Computed values

We ran DFT (r2SCAN) on orthorhombic W2Co3Al in Cmmm and found that its cell volume V (12 atoms) is 148.3 Å³.
We ran PET-OMat-S (machine-learned potential) on orthorhombic Ga3As2Sb in C2221 and found that its unit cell volume (24 atoms) is 618.7 Å³.
We ran DFT (PBEsol) on cubic SrCaRuH6 in F-43m and found that its unit-cell volume is 394.0 Å³ and its number of formula units Z is 4.
We ran DFT (r2SCAN) on tetragonal HfFe4P2 in P42/mnm and found that its cell volume V (Z = 2) is 177.1 Å³.
We ran PBE+D3(BJ) on InGa7Te8 in P3m1 and found that its unit cell volume (16 atoms) is 487.0 Å³ and its volume per atom is 30.44 Å³.
When tetragonal Ti4CuNi in P4/mmm is calculated with r2SCAN+rVV10, the unit cell volume is 88.22 Å³, the number of formula units Z is 1 and the volume per atom is 14.70 Å³.
We ran DFT (r2SCAN) on monoclinic Mg2Ga2O3 in P2/m and found that its unit cell volume is 797.3 Å³ and its number of formula units Z is 10.
When RuPdGe2 in Pmc21 is calculated with optB88-vdW, the volume of the unit cell is 127.5 Å³ and the number of atoms in the cell is 8.
When tetragonal CrMn2FeN in P4/mmm is calculated with DFT (r2SCAN), the cell volume V is 60.30 Å³ and the number of formula units Z is 1.
When tetragonal CsNaPb2Cl6 in P4/mmm is calculated with DFT (PBE), the volume of the unit cell is 375.5 Å³ and the number of formula units Z is 1.
When hexagonal Y3PdAl3Si2 in P-62m is calculated with hybrid DFT (HSE06), the cell volume V is 173.5 Å³ and the number of atoms in the cell is 9.
When Se in P3121 is calculated with DFT (LDA), the cell volume (3 atoms) is 69.08 Å³.
When cubic KNaSe in F-43m is calculated with DFT (r2SCAN), the unit cell volume (12 atoms) is 388.2 Å³.
When rhombohedral In3Ga2P5 in R3m is calculated with PET-OMat-S (machine-learned potential), the unit cell volume (hexagonal axes) is 725.9 Å³ and the number of atoms in the cell is 30.
We ran hybrid DFT (HSE06) on tetragonal Mo4IrCoSi2 in P-4m2 and found that its unit-cell volume is 111.2 Å³ and its number of atoms in the cell is 8.
We ran DFT (LDA) on cubic TlO4Cl in F-43m and found that its volume of the conventional unit cell is 387.2 Å³, its number of atoms in the cell is 24 and its volume per atom is 16.13 Å³.
When K3NaRh2O6 in C2/m is calculated with DFT (r2SCAN), the unit cell volume (24 atoms) is 312.5 Å³.
When monoclinic Ga2NP in Pm is calculated with DFT (PBEsol), the cell volume V is 246.8 Å³ and the number of atoms in the cell is 16.
When β-LiAl in Fd-3m is calculated with DFT (PBE), the volume of the unit cell is 258.0 Å³ and the number of atoms in the cell is 16.
We ran r2SCAN+rVV10 on trigonal Cs3Sb2Br9 in P-3m1 and found that its unit cell volume is 512.8 Å³, its number of atoms in the cell is 14 and its volume per atom is 36.63 Å³.
When orthorhombic V5Au in Cmmm is calculated with DFT (PBEsol), the cell volume V (Z = 2) is 162.4 Å³.
We ran r2SCAN+rVV10 on triclinic Rb4Tl2PbHg8CdS16 in P1 and found that its unit cell volume is 932.2 Å³, its number of formula units Z is 1 and its volume per atom is 29.13 Å³.
When rhombohedral Ba2PdZn6Al in R-3m is calculated with DFT (r2SCAN), the unit cell volume (hexagonal axes, Z = 3) is 675.3 Å³.
When Au2GaAlO4 in Pmma is calculated with SG4, the unit cell volume (16 atoms) is 183.9 Å³ and the volume per atom is 11.49 Å³.